Compound & Symmetry & Method & 400–700 nm absorption cross section per volume of a sphere in water in the small-particle limit [μm²/μm³] & 700–1350 nm absorption cross section per volume of a sphere in water in the small-particle limit [μm²/μm³] \\
\hline
Ag$_{2}$Sn$_{3}$Sr$_{2}$ & Cmcm & DFT (r2SCAN) & 13 & 8.0 \\
Ba2Mg4SnGe3 & P-4m2 & DFT (r2SCAN) & 10 & 9.5 \\
Y3IrCu3 & C2/m & DFT (r2SCAN) & 19 & 5.9 \\
Ag$_{2}$AlGa$_{3}$ & C2/m & DFT (r2SCAN) & 7.7 & 2.2 \\